HSE06 run on cadmium magnesium telluride (CdMg5Te6) (P3m1, no. 156) finished: volume per atom = 34.0 Å³/atom
r2SCAN+rVV10 run on BaCaMgSbAs (Cmc2_1, no. 36), at 600 K finished: κL = 1.1 W/m-K, phonon thermal conductivity of the isotopically pure crystal = 1.1 W/m-K, lattice thermal conductivity at a crystallite size of 100 nm = 0.87 W/m-K, lattice thermal diffusivity (D_lat) = 0.80 mm²/s, isochoric volumetric heat capacity = 1.34 MJ/(m³ K), Cv-weighted anharmonic phonon linewidth as % of frequency = 3.4
r2SCAN run on dysprosium tin carbide (Dy3SnC) (Pm-3m, no. 221) finished: small-sphere absorption in water over the 400–700 nm range = 14 μm²/μm³, small-sphere absorption in water over the 700–1350 nm range = 4.0 μm²/μm³
r2SCAN run on potassium lead iridium hydride (KPbIrH6) (P3m1, no. 156) finished: static k value = 22.3
PET-OMat-S (machine-learned potential) run on Mg7Se5Te2 (R3m, no. 160), +1% uniaxial strain along [11-20] finished: strain energy per atom = 0.368 meV atom⁻¹, uniaxial stress (+ tensile, − compressive) = 0.404 GPa
DD-RSH-CAM run on 3C-SiC, substitutional Re on the Si site finished: emission FWHM at 300 K for electron capture in charge state +2 = 0.45 eV
PBEsol run on intermetallic HfAlPd6 (P4/mmm, no. 123) finished: ΔHf = -0.78 eV/atom
r2SCAN run on intermetallic La3Cu3Ga8 (Immm, no. 71) finished: real relative permittivity (n² − k²) at 633 nm = -1.1, Im(ε) at 633 nm = 30
r2SCAN run on ZrTi4Ru5 (P4/mmm) finished: modulus of rigidity (G) = 107 GPa, elastic modulus = 276 GPa, negative ratio of transverse to axial strain = 0.29, mass density = 8.73 g/cm3, bulk modulus (K) = 220 GPa, universal anisotropy index A^U = 0.44
r2SCAN run on platinum copper germanide (Pt5Cu2Ge) (Cmmm, no. 65) finished: ΔHf = -0.25 eV/atom
r2SCAN+U run on strontium zirconium vanadium oxide (Sr2ZrVO6) (P-1, no. 2) finished: antiferromagnetic ordering temperature = 24 K, magnetic ordering temperature in the mean-field approximation = 38 K, Weiss temperature = -30 K, bandwidth of spin-wave excitations = 22 meV, highest magnon speed = 12 km/s, minimum spin-wave velocity = 2.4 km/s
HSE06 run on PbGaTaO5 (C2/c) finished: calculated minimum direct band gap = 4.10 eV, calculated band-gap energy (incl. SOC) = 3.73 eV, calculated direct band gap with SOC = 3.97 eV
r2SCAN run on cesium copper gold hydride (Cs2CuAuH6) (I4/mmm, no. 139) finished: hull distance = 51 meV atom⁻¹, cohesive energy = 2.43 eV/atom, mass density = 4.93 g/cm3, formation energy with SOC = -0.172 eV/atom
r2SCAN run on nickel tungsten oxide (NiWO4) (P2/c, no. 13) (remark: not an altermagnet) finished: maximum spin polarization of the current over all directions = 0.00 %, largest altermagnetic band splitting = 0.00 eV, average altermagnetic (AM) splitting of opposite-spin bands = 0.000 eV
r2SCAN+rVV10 run on cesium europium bromide (CsEuBr3) (Pnma, no. 62) finished: VBM-referenced center of mass of the occupied Br 4p partial DOS = -4.57 eV
r2SCAN+rVV10 run on TlCdCl3 (Pnma) finished: mean vibrational wavenumber of the Tl sublattice = 42 cm⁻¹, mean vibrational wavenumber of the Cd sublattice = 99 cm⁻¹, mean vibrational wavenumber of the Cl sublattice = 154 cm⁻¹